Simulation summary

1. kotulskite (palladium monotelluride) (P6_3/mmc): rMS-RPBEl volume of the conventional unit cell (Z = 2) 85.02 Å³
2. Pb5C4Ge (R3m): MACE-MPA-0 (machine-learned potential) volume of the conventional unit cell (hexagonal axes) 630.2 Å³, number of formula units Z 3, volume per atom 21.01 Å³
3. h-boron nitride (P6_3/mmc): DFT-LDA volume of the conventional unit cell (4 atoms) 34.62 Å³
4. ZrMoTi2Si4 (Pmm2): DFT (PBE) volume of the conventional unit cell (8 atoms) 126.9 Å³
5. InGaAlSb3 (P3m1): DFT (PBEsol) volume of the conventional unit cell (Z = 1) 184.2 Å³
6. Hf2Cr3N5 (I4/mmm): DFT (PBEsol) (remark: not the ground state) volume of the conventional unit cell 199.0 Å³, number of formula units Z 2
7. Mg3ZnGe2O8 (R-3m): DFT (PBEsol) volume of the conventional unit cell (hexagonal axes) 426.5 Å³, number of formula units Z 3
8. MgCd2Hg2S2Te3 (Cm): DFT-LDA volume of the conventional unit cell (20 atoms) 574.7 Å³, volume per atom 28.73 Å³
9. Mn7ZnO12 (R-3): PBE+U volume of the conventional unit cell (hexagonal axes) 624.6 Å³, number of formula units Z 3
10. HgB2C8P8 (P-3m1): r2SCAN+D3(BJ) volume of the conventional unit cell (19 atoms) 452.5 Å³
11. C4H15N5O5S (P-1): r2SCAN+rVV10 volume of the conventional unit cell 500.4 Å³, number of formula units Z 2, volume per atom 8.340 Å³
12. Ca6Se3TeS2 (C2/m): DFT (PBEsol) volume of the conventional unit cell 606.4 Å³, number of formula units Z 2
13. C2NbMo3 (P-3m1): DFT (PBEsol) volume of the conventional unit cell 151.3 Å³, number of atoms in the cell 12
14. Li3UF6 (P4mm): r2SCAN+U volume of the conventional unit cell 119.7 Å³, number of atoms in the cell 10, volume per atom 11.97 Å³
15. ZrFeSn2 (Pmma): r2SCAN meta-GGA volume of the conventional unit cell (Z = 20) 1622 Å³
16. BaPtSnGe2 (I4mm): BEEF-vdW volume of the conventional unit cell (Z = 2) 245.4 Å³
17. zinc indium sulfide (P3m1): r2SCAN+rVV10 volume of the conventional unit cell (Z = 1) 158.8 Å³
18. In2AlGaP2As2 (P2): r2SCAN meta-GGA volume of the conventional unit cell 193.3 Å³, number of atoms in the cell 8
19. ErPdAsP (P4/nmm): MACE-MPA-0 (machine-learned potential) volume of the conventional unit cell (Z = 2) 149.1 Å³
20. AgCu5Al2 (R-3m): DFT (PBEsol) volume of the conventional unit cell (hexagonal axes, Z = 3) 308.1 Å³
21. Ti6Pd5Pt (Immm): r2SCAN meta-GGA volume of the conventional unit cell (24 atoms) 370.3 Å³
22. BaCeMo2O6 (P2_1): r2SCAN+U volume of the conventional unit cell (Z = 2) 270.2 Å³, volume per atom 13.51 Å³
23. BiScSnO6 (Pnc2): r2SCAN+rVV10 volume of the conventional unit cell (Z = 4) 441.0 Å³
24. SnTiS2Te2 (Imm2): PET-MAD-S 1.6 (machine-learned potential) volume of the conventional unit cell 640.0 Å³, number of formula units Z 4